Simulation summary

We ran r²SCAN+U on Ca1 Co2 La3 O8 in No. 8 and found that its field gradient Vzz (Ca) is -2.60 ×10²¹ V/m², its field gradient's asymmetry (Ca) is 0.34, its quadrupole coupling size (Ca) is 2.57 MHz and its highest NQR line (Ca) is 0.544 MHz. We ran DFT-HSE06 on Be on Si's site next to Ga on Si's site in 4H-SiC in P63mc and found that its binding energy (positive if they attract) (Fermi level at the valence band's top) is 0.29 eV, its binding energy (positive if they attract) (Fermi level at mid-gap) is -0.79 eV, its binding energy (positive if they attract) (Fermi level at the conduction band's bottom) is -0.98 eV and its binding energy (positive if they attract) (between neutral defects) is 0.29 eV. We ran r²SCAN with HSE06 band edges on a native oxygen interstitial (Oᵢ) in β-tellurium(VI) oxide (in equilibrium with the phases into which the crystal would decompose) and found that its formation energy with Fermi level in mid gap is 2.79 eV. When Al2 Au1 Cu1 Se4 in No. 121 is calculated with DFT-r2SCAN, the rms displacement at 298 K (Cu, c) is 0.157 Å, the rms displacement at 298 K (Cu, perpendicular to c) is 0.189 Å, the rms displacement at 298 K (Au, c) is 0.372 Å, the rms displacement at 298 K (Au, perpendicular to c) is 0.272 Å, the rms displacement at 298 K (Al, c) is 0.114 Å and the rms displacement at 298 K (Al, perpendicular to c) is 0.110 Å. We ran r²SCAN+rVV10 on Br4 Na1 Pd1 in No. 14 and found that its volume is 26.8 Å³ per atom. We ran DFT-PBEsol on NiAs-type ScTe in P63/mmc (-1.5% uniaxial strain along [11-20]) and found that its lowest optical phonon at the zone centre (negative if imaginary) is 119.9 cm⁻¹. We ran DFT-r2SCAN on Al16 La2 Pd9 in No. 71 and found that its energy of formation is -0.81 eV per atom. We ran DFT-r2SCAN on TiNbSb in Pnma and found that its nearest neighbours (Nb–Sb) is 2.78 Å and its nearest neighbours (Ti–Sb) is 2.84 Å.